According to DFT-PBEsol, monoclinic Al4PAs3 (Cm, No. 8) has a unit cell volume of 356.4 Å³ and a number of atoms in the cell of 16.

At the MACE-MPA-0 (machine-learned potential) level, orthorhombic intermetallic Nb5Ir (Cmmm, No. 65) shows a unit cell volume of 209.3 Å³ and a number of formula units Z of 2.

At the DFT-r2SCAN level, RaCuMn2O6 (Cm) shows a unit cell volume of 278.0 Å³, a number of formula units Z of 2 and a volume per atom of 13.90 Å³.

According to PET-OMat-S (machine-learned potential), cubic intermetallic Ni2InSn (Fm-3m, No. 225) has a unit cell volume (16 atoms) of 252.4 Å³.

According to DFT-r2SCAN, rhombohedral B2O3NH3 (R3, No. 146) has a unit cell volume (hexagonal axes, Z = 3) of 224.9 Å³ and a volume per atom of 8.330 Å³.

According to r2SCAN+rVV10, monoclinic Cd2Hg2SSe3 (Pm, No. 6) has a unit cell volume of 224.2 Å³, a number of atoms in the cell of 8 and a volume per atom of 28.02 Å³.

According to DFT (LDA), trigonal YKSe2 (yttrium potassium selenide) (P-3m1, No. 164) has a unit cell volume of 109.0 Å³ and a number of atoms in the cell of 4.

At the DFT-PBEsol level, TiVSi (R3m) shows a unit cell volume (hexagonal axes, Z = 12) of 550.5 Å³.

At the r2SCAN+rVV10 level, MgCdSb4 (C2) shows a unit cell volume of 744.7 Å³ and a number of atoms in the cell of 24.

According to DFT-PBEsol, Ga2PSb (Cm) has a unit cell volume of 383.3 Å³ and a number of formula units Z of 4.

According to DFT-PBEsol, tetragonal Cr3C2 (chromium carbide) (P4/mbm, No. 127) (remark: doubtful: the cell's symmetry or starting geometry may have kept it from a lower structure) has a unit cell volume (Z = 2) of 82.41 Å³.

According to r2SCAN0, Bi12TiO20 (I23) has a unit cell volume (66 atoms) of 1050 Å³ and a volume per atom of 15.91 Å³.

According to CHGNet 0.3.0 (machine-learned potential), EuCrO3 (Pnma) (remark: not the ground state) has a unit cell volume of 236.8 Å³ and a number of atoms in the cell of 20.

At the DFT-PBEsol level, hexagonal intermetallic PtNi5 (P-6m2, No. 187) shows a unit cell volume of 68.94 Å³, a number of formula units Z of 1 and a volume per atom of 11.49 Å³.

At the r2SCAN+rVV10 level, antifluorite Rb2Te shows a unit cell volume of 608.9 Å³, a number of atoms in the cell of 12 and a volume per atom of 50.74 Å³.

According to DFT-HSE06, tetragonal Co4Al3Ge (cobalt aluminum germanide) (P4/mmm, No. 123) (remark: doubtful) has a unit cell volume (Z = 1) of 92.17 Å³.

At the r2SCAN+rVV10 level, SrCu2SnSe4 (I222) shows a unit cell volume (16 atoms) of 398.6 Å³ and a volume per atom of 24.91 Å³.

According to SevenNet-l3i5 (machine-learned potential), Nb3V3GeSi2 (P-62m) has a unit cell volume (9 atoms) of 135.1 Å³.

According to DFT-PBEsol, tetragonal CuIn5Se8 (copper indium selenide) (P-42m, No. 111) has a unit cell volume (14 atoms) of 379.3 Å³ and a volume per atom of 27.10 Å³.

According to MACE-MPA-0 (machine-learned potential), monoclinic MgCu7O8 (magnesium copper oxide) (Pm, No. 6) has a unit cell volume of 186.7 Å³ and a number of atoms in the cell of 16.

According to r2SCAN+rVV10, c-BN has a unit cell volume (8 atoms) of 47.07 Å³ and a volume per atom of 5.884 Å³.

At the DFT-r2SCAN level, tetragonal UNi2B2C (I4/mmm, No. 139) shows a unit cell volume of 129.1 Å³, a number of atoms in the cell of 12 and a volume per atom of 10.76 Å³.

At the DFT-r2SCAN level, tetragonal Ag2CdVTe4 (silver cadmium vanadium telluride) (I-42m, No. 121) shows a unit cell volume of 510.1 Å³ and a number of formula units Z of 2.

At the DFT-HSE06 level, triclinic intermetallic TiNbTa8Mo2 (P-1, No. 2) shows a unit cell volume of 210.4 Å³ and a number of formula units Z of 1.

At the PET-OMat-S (machine-learned potential) level, orthorhombic intermetallic CoIrNiAl (Pmmm, No. 47) shows a unit cell volume (Z = 1) of 49.54 Å³.

According to PET-OMat-S (machine-learned potential), B19 NbPt has a unit cell volume (Z = 2) of 66.31 Å³.

According to N12, orthorhombic ScGa2AlN4 (scandium gallium aluminum nitride) (Pmm2, No. 25) has a unit cell volume of 92.78 Å³, a number of formula units Z of 1 and a volume per atom of 11.60 Å³.

At the TM level, tetragonal LiHg2TlS4 (lithium mercury thallium sulfide) (I-42m, No. 121) shows a unit cell volume of 392.0 Å³, a number of formula units Z of 2 and a volume per atom of 24.50 Å³.

At the r2SCAN+rVV10 level, orthorhombic Cs2CuF4 (cesium copper fluoride) (Cmce, No. 64) shows a unit cell volume of 527.0 Å³ and a number of atoms in the cell of 28.

At the DFT-r2SCAN level, hexagonal intermetallic Mg6NiBi2 (P-62m, No. 189) shows a unit cell volume (Z = 1) of 201.9 Å³.

At the DFT-PBEsol level, trigonal KMnBiCl6 (potassium manganese bismuth chloride) (P312, No. 149) shows a unit cell volume (9 atoms) of 268.7 Å³.

At the r2SCAN+U level, triclinic Sr5Cu6O14 (strontium copper oxide) (P-1, No. 2) shows a unit cell volume of 357.2 Å³ and a number of atoms in the cell of 25.